Simulation summary

Task: estimate the r2SCAN+SOC result for Al3 H12 Li1 Mg1 in P2_1/c.
Answer: energy separation of the spin-split valence bands 0.00 meV, linear-in-k valence-band spin-splitting parameter 0.00 eV Å, magnitude of the conduction-band spin splitting 0.00 meV and conduction band spin splitting parameter αc 0.00 eV Å

Q: What does HSE give for rutile SnO2 in P42/mnm (-3% biaxial strain in the (100) plane)?
A: The theoretical band gap is 3.34 eV.
Experimentally, SnO2 (P42/mnm) has a band gap of 3.5 eV (n-type electrode).

Task: estimate the r2SCAN+U result for Ba1 Li1 Mn1 O3 in Cmcm.
Answer: one-dimensional rms displacement of Li atoms at 298 K 0.114 Å, one-dimensional rms displacement of Ba atoms at 298 K 0.096 Å, one-dimensional rms displacement of Mn atoms at 298 K 0.070 Å and one-dimensional rms displacement of O atoms at 298 K 0.102 Å

Task: estimate the vdW-DF3-opt1 result for Al2 As1 In3 Sb4 in R3m (remark: doubtful: it includes the strain energy of another functional's geometry).
Answer: ΔHf -0.14 eV per atom

Task: estimate the optB86b-vdW result for Ag2 Pt3(10-11) surface in R-3m (film thickness 9.6 Å) (remark: doubtful: it includes the strain energy of another functional's geometry).
Answer: specific surface energy 1.88 J/m²

Task: estimate the r2SCAN+rVV10 result for K1 La2 S3 in P6_3/mmc.
Answer: La–S nearest-neighbor distance 2.88 Å and K–S nearest-neighbor distance 3.21 Å

Q: What does MACE-MPA-0 (machine-learned potential) give for Mg2 O6 Sn1 Zr1 in R3?
A: The lowest optical phonon frequency at Γ (imaginary shown as negative) is 177.8 cm-1.

Task: estimate the GGA-PBEsol result for Al1 Ni6 Te2 in I4mm (uniaxial [001] strain of +1.5%).
Answer: N(E) within ~0.2 eV of EF 0.620 states/eV per atom, strain-induced change in total energy 0.687 meV/atom and uniaxial stress (tension positive) 1.161 GPa

Q: What does r2SCAN+rVV10 with HSE06 band edges give for a marcasite-type OsSb2 (101)/tetragonal SnO2 (100) stack, fit 2?
A: The VBO (film − the substrate) is 3.33 eV and the CBO (film − the substrate) is 1.36 eV.

Task: estimate the r²SCAN result for TiRu5Si4 in R-3m.
Answer: ΔHf -0.77 eV per atom

Q: What does r²SCAN give for Ir2 Ni3 Rh4 in C2/m?
A: The worst-axis ρ0λ is 8.19 ×10⁻¹⁶ Ω m² and the transport spin polarization is -24 %.

Q: What does r2SCAN+rVV10 give for Cs4RbH5 in R-3m?
A: The Rb–H nearest-neighbor distance is 3.02 Å and the Cs–H nearest-neighbor distance is 3.13 Å.

Task: estimate the r2SCAN+rVV10 result for Ag1 Cs1 Np1 S3 in Cmcm.
Answer: effective density of states at the valence band edge at 300 K 2.4e+20 per cm³, energy offset ΔE to the next same-spin valence band 0.00 eV and depth of the opposite-spin valence-band top below the VBM 0.36 eV

Q: What does r2SCAN+rVV10 give for R-3m Ba2PCl(0001) on R-3c Al2O3(01-12), fit 2?
A: The work of separation (WoS) is 0.577 J/m², the shortest interatomic distance across the interface is 2.34 Å and the interface dipole Δ is -0.348 eV.

Task: estimate the r2SCAN with HSE06 band edges result for Cu on Zr's site in KCuZrSe3 in Cmcm (remark: further charges may be stable).
Answer: unpaired electron count at charge -2 1 and unpaired electron count at charge -3 0.00

Task: estimate the r²SCAN result for Rh2CuZn3 in Cmmm.
Answer: color coordinate L* 79, a* (CIELAB colour) 0.00, CIELAB b* 3 and CIELAB chroma 3

Task: estimate the r²SCAN result for Ni20 P6 Sc3 in Fm-3m.
Answer: ΔHf -0.61 eV per atom

Task: estimate the r2SCAN+rVV10 result for MoO2(HPO4)·H2O in P2_1/m (remark: has imaginary modes).
Answer: softest phonon mode frequency (negative if unstable) -223 cm-1, high-frequency edge of the phonon DOS 3752 cm-1 and highest zone-centre LO frequency 3752 cm-1

Q: What does r²SCAN give for the 119Sn Mössbauer spectrum of Ni2 Sc1 Sn2 Ti1 in R3m?
A: The average isomer shift relative to CaSnO3 or SnO2 is 1.57 mm/s.

Q: What does r2SCAN shifted to the HSE06 gap give for O6 Pa1 Pu1 Rb1 in Imma?
A: The theoretical energy difference ΔE (absorption onset minus band gap) is 0.18 eV, the E_onset (direct absorption, α = 10/μm) is 3.15 eV, the 589 nm absorption coefficient due to k-conserving transitions is 0.00 per μm and the photovoltaic efficiency limit of a 0.5 μm film from direct optical transitions is 8.5 %.

Task: estimate the HSE result for a Ga self-interstitial (Ga(i)) in Ca1 Ga2 Se4 in Fddd.
Answer: transition level ε(3+/+) measured from the VBM 0.42 eV and transition level ε(3+/+) measured down from the CBM 2.61 eV

Q: What does r²SCAN give for Al1 Be4 Fe1 in F-43m?
A: The reflectance at 450 nm is 50 %, the reflectance at 550 nm is 50 %, the reflectance at 633 nm is 51 % and the reflectance at 650 nm is 51 %.

Q: What does r²SCAN give for Fe6 Ga1 Ti1 in P4/mmm?
A: The ε2 at 0.5 eV excluding the intraband (Drude) term is 69, the ε2 at 0.75 eV excluding the intraband (Drude) term is 57, the ε2 at 1 eV excluding the intraband (Drude) term is 45, the ε2 at 1.25 eV excluding the intraband (Drude) term is 38, the ε2 at 1.5 eV excluding the intraband (Drude) term is 33 and the ε2 at 2 eV excluding the intraband (Drude) term is 23.

Task: estimate the r²SCAN result for Au1 Ba3 Sr1 in Pm-3m.
Answer: Ba–Au nearest-neighbor distance 3.26 Å and Ba–Sr nearest-neighbor distance 4.61 Å

Q: What does r2SCAN+rVV10 give for RbGaHfBr6 in P-31c?
A: The effective mass of electrons is 11.00 m_e.

Task: estimate the r²SCAN result for UZr2N3 in C2/m (remark: 100% if the elements aren't told apart).
Answer: Wulff area ratio A_{hkl}/A_total for the dominant form 66 %

Task: estimate the r2SCAN+U result for β-KFeSiO4.
Answer: mean atoms-in-molecules (AIM) charge on K 0.88 e, mean atoms-in-molecules (AIM) charge on Fe 1.89 e, mean atoms-in-molecules (AIM) charge on Si 3.32 e and mean atoms-in-molecules (AIM) charge on O -1.52 e

Task: estimate the PET-MAD-S 1.6 (machine-learned potential) result for C3 N3 Nb1 Ti5 in P3m1 (remark: without LO-TO splitting).
Answer: highest Γ-point phonon frequency 652 cm-1

Task: estimate the r²SCAN result for As5 B1 Ga2 In2(010) surface in Cm (film thickness 4.0 Å).
Answer: specific surface energy 0.43 J/m²

Task: estimate the GGA-PBEsol result for Mg1 O6 P2 in P-31m.
Answer: lowest optical phonon frequency at Γ (imaginary shown as negative) 282.6 cm-1, average electronic part of the relative permittivity 3.205, average κL at 300 K 34.15 W/mK, lattice thermal conductivity κ⊥ (normal to c) at 300 K 44.66 W/mK, κL along the c axis at 300 K 13.13 W/mK and mean phonon thermal conductivity κph at 300 K, excluding phonon-isotope scattering 34.94 W/mK

Task: estimate the DFT-LDA result for a neutral Zr antisite on the Sb site (Zr(Sb)) in Al1 Sb4 Sn1 Zr10 in C2 (relative to the pure elements, supercell of 32 atoms) (remark: doubtful: it includes the strain energy of another functional's geometry).
Answer: formation energy E_f 2.73 eV

Task: estimate the GGA-PBEsol result for Co1 O1 in P6_3mc (remark: not the ground state).
Answer: largest atomic spin magnetic moment 1.019 Bohr magnetons
Experiment gives Co1 O1 (rock salt, Fm-3m) an ordered moment of 3.8 μB (for Co).